DFT results

* calcium thorium fluoride (CaThF6) (#187): DFT (r2SCAN) volume of the unit cell (8 atoms) 103.4 Å³
* Ru-Zn-Al compound Ru2ZnAl3 (#123): PET-MAD-S 1.6 (machine-learned potential) volume of the unit cell (6 atoms) 81.72 Å³
* TaNbO5 (Pmc21): vdW-DF2 volume of the unit cell 246.3 Å³, number of atoms in the cell 14, volume per atom 17.59 Å³
* ScSi (Amm2): DFT (r2SCAN) volume of the unit cell 1074 Å³, number of formula units Z 28
* lithium gold arsenide (Li2AuAs) (#63): DFT (PBEsol) volume of the unit cell 271.7 Å³, number of atoms in the cell 16, volume per atom 16.98 Å³
* Ti-Cu-Al compound Ti2CuAl9 (#164): HSE12s volume of the unit cell 185.6 Å³, number of formula units Z 1, volume per atom 15.47 Å³
* Ti-Al-Pt compound Ti2Al3Pt3 (#59): BEEF-vdW volume of the unit cell 249.9 Å³, number of atoms in the cell 16
* LaY2Cu (P4mm): HSE12s volume of the unit cell 118.5 Å³, number of atoms in the cell 4